DFT results

Q: What does r2SCAN give for orthorhombic La2ScSbO7 (Imma, no. 74)?
A: The theoretical least direct gap with spin-orbit coupling is 3.65 eV.

Q: What does r2SCAN+rVV10 give for rhombohedral sodium thallium strontium iodide (NaTlSr2I6) (R3, no. 146)?
A: The theoretical least direct gap with spin-orbit coupling is 3.66 eV.

Q: What does r2SCAN+rVV10 give for TlPbBiS3 (P21/m)?
A: The theoretical least direct gap with spin-orbit coupling is 0.30 eV.

Task: estimate the r2SCAN result for Mg2HfSnN4 (P2/m).
Answer: theoretical least direct gap with spin-orbit coupling 2.18 eV

Q: What does r2SCAN+rVV10 give for pyrargyrite (Ag3SbS3)?
A: The theoretical least direct gap with spin-orbit coupling is 1.43 eV.

Task: estimate the r2SCAN+rVV10 result for monoclinic CsAsTe2 (P21/c, no. 14).
Answer: theoretical least direct gap with spin-orbit coupling 0.80 eV

Q: What does r2SCAN+rVV10 give for orthorhombic K2HgSnTe2Se2 (Fmm2, no. 42)?
A: The theoretical least direct gap with spin-orbit coupling is 1.24 eV.

Task: estimate the r2SCAN result for monoclinic potassium sodium thallium fluoride (KNaTlF5) (C2/c, no. 15).
Answer: theoretical least direct gap with spin-orbit coupling 3.98 eV